Calculated properties

HfV in R-3m by MACE-MPA-0 (machine-learned potential) → conventional cell volume (hexagonal axes, Z = 3) 109.3 Å³
tin platinum telluride (SnPtTe<sub>4</sub>) in P-3m1 by PBE+D3(BJ) → conventional cell volume (Z = 1) 162.4 Å³
MoW<sub>3</sub> intermetallic in Ama2 by DFT (PBEsol) → conventional cell volume 251.7 Å³, number of formula units Z 4
CsKBi2O6 in Fm-3m by revPBE → conventional cell volume 685.0 Å³, number of formula units Z 4, volume per atom 17.13 Å³
rock-salt InSb in Fm-3m by rSCAN → conventional cell volume (Z = 4) 224.6 Å³
FeCo2Sn3 in Cmmm by DFT (r2SCAN) → conventional cell volume 209.8 Å³, number of atoms in the cell 12
Fe<sub>5</sub>KSi<sub>2</sub>O<sub>12</sub> in C2 by r²SCAN+U → conventional cell volume 514.4 Å³, number of formula units Z 2, volume per atom 12.86 Å³
tetragonal silver indium sulfide by vdW-DF2 → conventional cell volume 440.5 Å³, number of atoms in the cell 16
Ti<sub>3</sub>Ge<sub>2</sub>Si<sub>4</sub> in C222 by hybrid DFT (HSE06) → conventional cell volume 260.2 Å³, number of formula units Z 2
Hf2V2Si3Ge in Pm by SevenNet-0 (machine-learned potential) → conventional cell volume 124.1 Å³, number of atoms in the cell 8
potassium gadolinium palladium oxide (KGdPdO<sub>3</sub>) in C2/m by PET-OMat-S (machine-learned potential) → conventional cell volume (Z = 4) 375.6 Å³, volume per atom 15.65 Å³
Nb4SiGe3Se4 in I-42m by r²SCAN+D3(BJ) → conventional cell volume (24 atoms) 450.5 Å³
BaPt<sub>2</sub>Au<sub>3</sub> intermetallic in Cmmm by r²SCAN+D3(BJ)-ATM → conventional cell volume (Z = 2) 248.7 Å³, volume per atom 20.73 Å³
La<sub>2</sub>Fe<sub>9</sub>Al intermetallic in Cmmm by DFT (r2SCAN) → conventional cell volume (Z = 2) 382.8 Å³
indium cobalt vanadium oxide (In<sub>3</sub>Co<sub>3</sub>V<sub>2</sub>O<sub>14</sub>) in Cm by PBE+U → conventional cell volume (44 atoms) 629.6 Å³, volume per atom 14.31 Å³
TaWMo intermetallic in Amm2 by hybrid DFT (HSE06) → conventional cell volume (12 atoms) 195.3 Å³
HfCo<sub>6</sub>Zn<sub>6</sub> intermetallic in Immm by DFT (r2SCAN) → conventional cell volume (26 atoms) 338.8 Å³, volume per atom 13.03 Å³
LaAlUO6 in P-31c by DFT (r2SCAN) → conventional cell volume (Z = 2) 251.8 Å³
dhcp palladium in P6<sub>3</sub>/mmc by PET-OMat-S (machine-learned potential) → conventional cell volume (4 atoms) 61.42 Å³
nickel platinum phosphide (Ni<sub>2</sub>PtP<sub>6</sub>) in P2<sub>1</sub> by DFT (r2SCAN) → conventional cell volume (18 atoms) 258.8 Å³
In3AlAs2Bi2 in Fmm2 by DFT (r2SCAN) → conventional cell volume 1011 Å³, number of atoms in the cell 32
Ge<sub>2</sub>Sb<sub>2</sub>S<sub>5</sub> in Cm by DFT (r2SCAN) → conventional cell volume (Z = 2) 447.3 Å³, volume per atom 24.85 Å³
Ta<sub>2</sub>Nb<sub>3</sub>Mo<sub>2</sub> intermetallic in R-3m by DFT (r2SCAN) → conventional cell volume (hexagonal axes) 361.8 Å³, number of formula units Z 3
In5Bi3 in I4/mcm by DFT (r2SCAN) → conventional cell volume (Z = 4) 925.8 Å³
FePt6C3 in Cm by DFT (PBE) → conventional cell volume (40 atoms) 531.6 Å³
zirconium tin oxide (Zr<sub>3</sub>SnO<sub>8</sub>) in I-42m by hybrid DFT (HSE06) → conventional cell volume 271.0 Å³, number of atoms in the cell 24
KLiTa2O6 in Cmmm by MACE-MPA-0+D3(BJ) (machine-learned potential) → conventional cell volume 248.6 Å³, number of formula units Z 2
Sn<sub>5</sub>Ge<sub>3</sub>O<sub>8</sub> in Cm by rev-vdW-DF2 → conventional cell volume (32 atoms) 539.8 Å³
CaCu5-type lanthanum pentanickel by BLYP → conventional cell volume 91.02 Å³, number of atoms in the cell 6
NiIr<sub>2</sub>Cu<sub>21</sub> intermetallic in P2/m by HSE12 → conventional cell volume (24 atoms) 291.2 Å³
barium strontium cadmium nitride (BaSrCd<sub>4</sub>N<sub>4</sub>) in C2/m by DFT (PBEsol) (remark: doubtful: it relaxed to a cell whose proportions differ from the given one's by over 8%) → conventional cell volume 336.0 Å³, number of formula units Z 2, volume per atom 16.80 Å³
Hf<sub>2</sub>Pd<sub>2</sub>GaBi intermetallic in P-4m2 by DFT (r2SCAN) → conventional cell volume (Z = 1) 123.8 Å³